Computed values

Calculations on monoclinic MgAuF6 in C2/c with r2SCAN shifted to the HSE06 gap yield a long-wavelength refractive index of 1.78, a high-frequency dielectric constant of 3.16, a n at 589 nm of 1.87, a long-wavelength birefringence of 0.076, an optical birefringence at 589 nm of 0.147 and a direct absorption edge (α = 1 μm⁻¹) of 2.55 eV.